Computed values

Formula	Space group	Case	Functional	Remark	Result
double perovskite Ba2CaMoO6	-	p-type conduction	r2SCAN + SOC	-	thermoelectric power at 900 K and a carrier density of 1e+18 cm⁻³ 858 μV K⁻¹; thermoelectric power at 900 K and a carrier density of 1e+19 cm⁻³ 660 μV K⁻¹; thermoelectric power at 900 K and a carrier density of 1e+20 cm⁻³ 462 μV K⁻¹; thermoelectric power at 900 K and a carrier density of 1e+21 cm⁻³ 263 μV K⁻¹
LaPtZnGe2	I-4m2	-	r2SCAN meta-GGA	-	imaginary part of the dielectric constant due to interband transitions at 3 eV 16; imaginary part of the dielectric constant due to interband transitions at 5 eV 10
ZnMnIn4S8	Cm	T = 300 K	r2SCAN+rVV10	-	median velocity of phonons carrying heat along the worst-conducting direction 1.6 km/s; median heat-carrier lifetime in the least thermally conductive direction 78 ps
V4N3	I4/mmm	-	r2SCAN meta-GGA	-	average volume of vanadium atoms by Bader partitioning 9.3 Å3; average volume of nitrogen atoms by Bader partitioning 9.8 Å3
AlWO4	C2/m	electrons	HSE06 + SOC	-	largest ratio of power factor to scattering time at 300 K 16 ×10¹⁰ W/(m K² s); largest ratio of power factor to scattering time at 600 K 27 ×10¹⁰ W/(m K² s); largest ratio of power factor to scattering time at 900 K 33 ×10¹⁰ W/(m K² s)
RuCo3GeSi3	R3	-	GGA-PBEsol	-	net magnetic moment μ 0.11 μ_B/atom
Hf5AlSi2	I4/mcm	-	r2SCAN meta-GGA	-	net magnetic moment μ 0.00 μ_B/atom
Sc2ZnGeN4	I-4	-	HSE06 hybrid DFT	without LO-TO splitting	highest phonon wavenumber at q = 0 (without LO–TO splitting) 715 cm-1
La2NbAsO8	I-4m2	-	HISS	-	calculated band gap E_g 6.98 eV
CdInSbTe	R3m	-	strained cells' stresses (r2SCAN+rVV10)	-	longitudinal modulus used as AMSET input 69 GPa
Pd5Bi	Cmme	-	HSE06 hybrid DFT	-	average volume per atom 16.3 Å³/atom
Sr3P14	P21/c	Sr vacancy, site 4e at 0.2 0.16 0.39, in the growth that favours it most	r2SCAN with HSE06 band edges	further charges may be stable	defect formation energy of the +2 charge state for E_F at the valence band edge 1.12 eV; defect formation energy of the +1 charge state for E_F at the valence band edge 2.10 eV; defect formation energy of the 0 charge state for E_F at the valence band edge 2.13 eV; defect formation energy of the -2 charge state for E_F at the valence band edge 4.20 eV